Simulation summary

r²SCAN+rVV10 gives orthorhombic PbSnO₂ [Imma, orthorhombic] a total spin moment per formula unit of 0.00 μB.
HSE06 gives rhombohedral CrTi₂ZrN₄ [R3m, rhombohedral] (remark: another spin order may be lower) a net moment of 2.17 μB per formula unit.
r²SCAN+U+rVV10 predicts that rhombohedral Mg₂HfSnO₆ [R3, rhombohedral] has a magnetic moment of 0.00 μB/formula unit.
r²SCAN+rVV10 predicts that monoclinic Cs₂Cd₇SnSe₁₀ [C2/c, monoclinic] has a magnetic moment of 0.00 μB/formula unit.
PBE gives cubic CsCaAlF₆ [F4̄3m, cubic] a net magnetic moment of 0.00 μB/formula unit.
r²SCAN+rVV10 predicts that trigonal thorium dicarbide [P3₁21, trigonal] has a total magnetic moment of 0.00 μB per formula unit.
HSE06 predicts that VSn4S8Se2 [P3m1] (remark: another spin order may be lower) has a total magnetic moment of 1.00 μB/formula unit.
LDA (VWN) predicts that trigonal MgPd₃Co₂ [P3̄m1, trigonal] (remark: another spin order may be lower) has a total magnetic moment of 4.10 μB per formula unit.
r2SCAN gives Cu3Cr4Te8 [Imm2] a magnetic moment per formula unit of 11.42 μB.
PBEsol+U gives orthorhombic triuranium octaoxide [Cmmm, orthorhombic] (remark: other calculations of this phase find no net moment) a net magnetic moment per formula unit of 2.00 μB.
LAK gives Fe2B2O5 [P-1] (remark: in its own antiferromagnetic order) a net moment of 0.00 μB/formula unit.
r2SCAN predicts that cubic TmSc₃O₆ [Ia3̄, cubic] (remark: 4f moments left out) has a magnetic moment of 0.00 μB per formula unit.